According to PBEsol+DMFT, LaRuFeSi₂ (I4̄m2, tetragonal) has an electronic specific heat coefficient of 8.385 mJ/(mol K²).
At the PBEsol+DMFT level, WRuAl (P3₁12, trigonal) (in the WCuAl lattice) shows an electronic specific heat coefficient of 5.391 mJ/(mol K²).
According to PBEsol+DMFT, ScTiCu₄In₂ (P4/mmm, tetragonal) has an electronic specific heat coefficient of 19.944 mJ/(mol K²).
At the PBEsol+DMFT level, CaFe2Si2 (I4/mmm) shows an electronic specific heat coefficient of 45.195 mJ/(mol K²).
According to PBEsol+DMFT, Mn7Co (I4/mmm) has an electronic specific heat coefficient of 53.344 mJ/(mol K²).
According to PBEsol+DMFT, Ti₄SnC₂Se (P6̄m2, hexagonal) (at a pressure of 10 GPa) has an electronic specific heat coefficient of 8.256 mJ/(mol K²).
According to PBEsol+DMFT, Mo2C (P-3m1) has an electronic specific heat coefficient of 3.687 mJ/(mol K²). Measurements on MoC0.5 (α-Mo2C, orthorhombic, Pbcn) find a Sommerfeld coefficient of 3.41 mJ/(mol K²) (carbon ordered, low-temperature heat capacity).
At the PBEsol+DMFT level, HfNb₂Te₆ (P3̄1m, trigonal) shows an electronic specific heat coefficient of 15.534 mJ/(mol K²).
According to PBEsol+DMFT, VOI (P2/c, monoclinic) has an electronic specific heat coefficient of 52.32 mJ/(mol K²).
At the PBEsol+DMFT level, Co₂NiAl (1 0 0) (I4̄m2, tetragonal) (slab thickness = 5.4 Å) shows an electronic specific heat coefficient of 57.20 mJ/(mol K²).
According to PBEsol+DMFT, molybdenum digermanide (MoGe2) (P6₂22, hexagonal) (+0.75% equibiaxial strain in (0001)) has an electronic specific heat coefficient of 1.131 mJ/(mol K²).
According to PBEsol+DMFT, CrRu₂Rh₆ (C2/m, monoclinic) (-1.2% equibiaxial strain in (001)) has an electronic specific heat coefficient of 28.818 mJ/(mol K²).
At the PBEsol+DMFT level, L21 TaNi₂Al shows an electronic specific heat coefficient of 5.524 mJ/(mol K²). Experiment gives TaNi2Al (Fm-3m) a Sommerfeld coefficient of 10.008 mJ/(mol K²) (Heusler).
According to PBEsol+DMFT, HfNbSe₄ (P2/m, monoclinic) has an electronic specific heat coefficient of 6.912 mJ/(mol K²).
According to PBEsol+DMFT, La₂PdGa (P4/mmm, tetragonal) has an electronic specific heat coefficient of 5.944 mJ/(mol K²).
According to PBEsol+DMFT, Cu₄PdO₈ (F4̄3m, cubic) has an electronic specific heat coefficient of 66.43 mJ/(mol K²).
According to PBEsol+DMFT, WMo₂O₆ (1 0 0) (P4₂/mnm, tetragonal) (slab thickness = 9.8 Å) has an electronic specific heat coefficient of 10.944 mJ/(mol K²).
According to PBEsol+DMFT, TiTaFeCo (F-43m) has an electronic specific heat coefficient of 25.888 mJ/(mol K²).
At the PBEsol+DMFT level, Heusler TiCo2Al (Fm-3m) (+1% uniaxial strain along [001]) shows an electronic specific heat coefficient of 17.116 mJ/(mol K²).
At the PBEsol+DMFT level, Er₄Co₄B₃C (Fmmm, orthorhombic) shows an electronic specific heat coefficient of 106.62 mJ/(mol K²).
According to PBEsol+DMFT, T′-lanthanum cuprate (La2CuO4) (I4/mmm, tetragonal) (-1.5% equibiaxial strain in (100)) has an electronic specific heat coefficient of 2.674 mJ/(mol K²).
At the PBEsol+DMFT level, TiAuB (P3̄m1, trigonal) shows an electronic specific heat coefficient of 2.904 mJ/(mol K²).
According to PBEsol+DMFT, TiW₃ (Immm, orthorhombic) has an electronic specific heat coefficient of 7.584 mJ/(mol K²).
At the PBEsol+DMFT level, Sc₂Co₃Si (P6₃/mmc, hexagonal) shows an electronic specific heat coefficient of 15.762 mJ/(mol K²).
According to PBEsol+DMFT, VTiSn₂C₄ (P3m1, trigonal) has an electronic specific heat coefficient of 8.232 mJ/(mol K²).
At the PBEsol+DMFT level, a (0001) film of Co2Se3 (about 10 Å thick, with Fe for the outermost Co) shows an electronic specific heat coefficient of 19.925 mJ/(mol K²).
At the PBEsol+DMFT level, CaNi2In2 (I4/mmm) shows an electronic specific heat coefficient of 9.365 mJ/(mol K²).
At the PBEsol+DMFT level, Pd₂Au₃NiIn₃ (P6̄2m, hexagonal) (at a pressure of 5 GPa) shows an electronic specific heat coefficient of 12.483 mJ/(mol K²).
At the PBEsol+DMFT level, Ti₅MoN₆ (P6̄2m, hexagonal) (in the W₅MoN₆ lattice) shows an electronic specific heat coefficient of 38.80 mJ/(mol K²).
According to PBEsol+DMFT, MgSc₂Co₂ (Immm, orthorhombic) (at a pressure of 1.5 GPa) has an electronic specific heat coefficient of 10.330 mJ/(mol K²).
According to PBEsol+DMFT, Ni4Cu3 (I4/mmm) has an electronic specific heat coefficient of 62.587 mJ/(mol K²).
At the PBEsol+DMFT level, Fe₂Co₂Al₇ (C2/m, monoclinic) shows an electronic specific heat coefficient of 36.84 mJ/(mol K²).